First-principles data

GdOs2GeSi [I4mm]
functional: r²SCAN
free-carrier plasma energy without interband screening: 4.52 eV
minimum unscreened plasma energy over polarizations: 3.98 eV
lowest plasmon excitation energy: 19.40 eV
α_s (opaque sample): 50 %
visible transmittance T_vis at a film thickness of 10 nm: 37 %
width of the hyperbolic region: 0.00 eV

Pd5AlP [P4/mmm]
functional: phonons alone in r2SCAN, at 300 K
electron λ_mfp (300 K, r2SCAN, any SOC correction applied): 24.0 nm
ρ_ph(300 K): 14.83 μΩ·cm

(C5H9N4)(CH3O3S)·H2O [P-1]
functional: r2SCAN+rVV10
E_form: -0.48 eV atom⁻¹

MnNi2PdN [P4/mmm]
functional: r²SCAN
average Bader charge of Mn: 1.11 e
average Bader charge of Ni: 0.44 e
average Bader charge of Pd: -0.61 e
average Bader charge of N: -1.37 e

W7Mo [Im-3m]
functional: r²SCAN
closest W–Mo contact distance: 2.74 Å
minimum W–W interatomic distance: 2.74 Å

Y2Pd6Sb3 [P-62m]
functional: r²SCAN
total DOS at the Fermi energy calculated with SOC: 0.41 per eV per atom

bilayer with PtTeSe on top of SiH
functional: HSE06 with r2SCAN's spin-orbit shift
computed energy gap of SiH: 2.907 eV
computed energy gap of PtTeSe: 1.131 eV

YThPt6 [P4/mmm]
functional: r²SCAN
electronic DOS at the Fermi energy: 0.37 per eV per atom

TaO2 (tantalum(IV) oxide) [I4_1/amd]
functional: r²SCAN
real relative permittivity (n² − k²) at 633 nm: 0.76
imaginary part of the relative permittivity at 633 nm: 1.6

AlSb [P42/mnm], holes
functional: r2SCAN with spin–orbit coupling
remark: The undoped crystal's own electrons and holes change the coefficient by 10 μV/K or more up to 10¹⁸ per cm³ at 900 K, and the second set's often at heavier doping and lower temperature too. Those values hang on the gap, and on giving electrons and holes the same relaxation time. r2SCAN usually makes a gap too narrow. HSE06 gives these bands a gap of 1.12 eV
Seebeck coefficient (1e+18 cm⁻³ doping, 300 K): 384 μV K⁻¹
Seebeck coefficient (1e+19 cm⁻³ doping, 300 K): 206 μV K⁻¹
Seebeck coefficient (1e+20 cm⁻³ doping, 300 K): 95 μV K⁻¹
Seebeck coefficient (1e+21 cm⁻³ doping, 300 K): 30 μV K⁻¹

Na2NiNpO6 [I4/mmm]
functional: r2SCAN+U
energy above the convex hull: 153 meV atom⁻¹
theoretical density: 5.97 g/cc

Cr3W(PO4)6 [P1]
functional: r2SCAN+U
C45: -2.6 GPa
C46: 0.1 GPa
C56: -2.3 GPa

Fm-3m HfB12 (111) deposited on Fd-3m Ti2C (111)
functional: r2SCAN+rVV10
interface separation energy: 8.47 J/m2
shortest distance across the interface: 2.31 Å

HfW2O8 (hafnium tungstate) [C2/c]
functional: r2SCAN+U with the gap of HSE06, with independent particles
extinction coefficient k of the film at 193 nm: 1.34
thin-film refractive index (n) at λ = 193 nm: 2.46

KSmSe2 [R-3m], +2% uniaxial strain parallel to [11-20]
functional: HSE
magnetic moment per atom: 1.25 μB per atom

Cs2Pa3NpO12 [R-3m]
functional: r²SCAN
energy above the convex hull: 27 meV atom⁻¹
atomisation energy per atom: 6.54 eV atom⁻¹
theoretical density: 6.34 g/cc
formation energy with SOC: -3.309 eV atom⁻¹

Sr3CdO4 [Cmmm]
functional: G0W0@r2SCAN
quasi-particle gap from single-shot GW: 4.05 eV

LaNi5P3 [Cmcm]
functional: r²SCAN
La-5d N(E_F) per eV per La atom: 0.66
La-4f N(E_F) per eV per La atom: 0.12
Ni-3d N(E_F) per eV per Ni atom: 0.70
P-3p N(E_F) per eV per P atom: 0.37

Na2Sm2PaS6 [C2/m]
functional: r2SCAN+rVV10
site-projected moment m(Pa), neglecting 4f moments: 0.89 μB

Cs2PbBr6 [Fm-3m]
functional: r²SCAN
computed VBM–CBM gap: 0.62 eV

Mg3Cd3Se5Te [P3m1], under uniaxial strain of -2.4% in the [0001] direction, other dimensions fixed
functional: MACE-MPA-0 (machine-learned potential)
frequency of the lowest Γ-point optical mode (negative values denote imaginary frequencies): 22.80 cm⁻¹

Ta6IrPd [I4/mmm]
functional: GGA-PBEsol
volume per atom: 16.8 A^3/atom

TiPd5Al4 [P4/mmm]
functional: r²SCAN
average Bader charge of Ti: 1.32 e
average Bader charge of Pd: -1.73 e
average Bader charge of Al: 1.83 e

weberite-type Na2Te2O7, p-type transport
functional: r2SCAN with spin–orbit coupling
remark: The holes are so heavy that they may hop rather than move in bands, which the calculation assumes
Seebeck coefficient (1e+18 cm⁻³ doping, 300 K): 752 μV K⁻¹
Seebeck coefficient (1e+19 cm⁻³ doping, 300 K): 554 μV K⁻¹
Seebeck coefficient (1e+20 cm⁻³ doping, 300 K): 355 μV K⁻¹
Seebeck coefficient (1e+21 cm⁻³ doping, 300 K): 153 μV K⁻¹